Computed values

Compound; Symmetry; Case; Method; Remark; Result
Cr2PdO6; Pnnm; -; r2SCAN+U; -; electron band mass 12.00 m_e
CdGeP2 chalcopyrite; -; uniaxially strained by -1% along [001]; PBEsol; without LO-TO splitting; top zone-centre optical mode 380 cm-1
CsHSi2O5; Pnma; p-type conduction; HSE06 + spin-orbit coupling; The holes are so heavy that they may hop rather than move in bands, which the calculation assumes; "thermopower S with 1e+18 carriers/cm³ at 900 K 836 μV K⁻¹; thermopower S with 1e+19 carriers/cm³ at 900 K 637 μV K⁻¹; thermopower S with 1e+20 carriers/cm³ at 900 K 439 μV K⁻¹; thermopower S with 1e+21 carriers/cm³ at 900 K 241 μV K⁻¹"
Mg2ZnO3; P21/m; -; PBEsol; -; "unit cell dimension a 5.174 Å; b-axis lattice constant 2.996 Å; unit-cell edge length c 7.329 Å; ρ 4.735 g/cm³; mean nearest-neighbour distance 2.104 Å; cell angle beta (conventional cell) 90.07 deg"
Zr3LaF15; R3m; -; r2SCAN; -; ρ 4.20 g/cm³
Sn7Co2La3; Cmmm; -; r2SCAN; -; "Sn 5s orbital occupancy per atom 1.4; tin 5s band centre (filled states only, Fermi level at zero) -7.39 eV; Sn 5p orbital occupancy per atom 2.6; tin 5p band centre (filled states only, Fermi level at zero) -2.70 eV"
ZnAu6Cr; P4/mmm; -; r2SCAN; -; N(E_F) 0.34 per eV per atom
VMgO3; Cmcm; -; PBEsol+DMFT; -; "maximum PM-phase persistent d-shell moment 1.017 μ_B; maximum instantaneous local moment of a d shell 1.587 μ_B"